With HSE06, we obtain for Mo2BaRb2O8 (No. 166) a theoretical minimum direct band gap of 6.16 eV.

With HSE06, we obtain for BaMgZnAs2 (Cmme) a theoretical minimum direct band gap of 1.28 eV.

With HSE06, we obtain for LiGeCl3 (No. 161) a theoretical minimum direct band gap of 3.27 eV.

Calculations on MgNa2Se2 (No. 60) with HSE06 yield a theoretical minimum direct band gap of 3.20 eV.

Calculations on cubic antiperovskite K3OBr with HSE06 yield a theoretical minimum direct band gap of 2.16 eV.

Calculations on SrFe2O4 (Ima2) with r2SCAN+U yield a theoretical minimum direct band gap of 3.55 eV.

Calculations on Mo7Rb3S14Cl3 (No. 1) with r2SCAN+rVV10 yield a theoretical minimum direct band gap of 1.57 eV.

With HSE06, we obtain for SrClF (R-3m) a theoretical minimum direct band gap of 6.86 eV.

In the lab, Ba2SiSe4 (monoclinic, P21/m) shows a density of 4.9 g/cm³ (calculated from X-ray cell). With HSEsol, we obtain for Ba2SiSe4 (Pnma) a theoretical minimum direct band gap of 3.04 eV, a density of 5.04 g/cm^3 and an E_hull (compound itself excluded from the hull) of 27 meV atom⁻¹.

With HSE06, we obtain for TaAc2LiO6 (No. 148) a theoretical minimum direct band gap of 5.88 eV.

With HSE06, we obtain for RbSb2O5F (Cm) a theoretical minimum direct band gap of 4.63 eV.

With r2SCAN+U+rVV10, we obtain for AgMnRuBr6 (P312) a theoretical minimum direct band gap of 0.34 eV.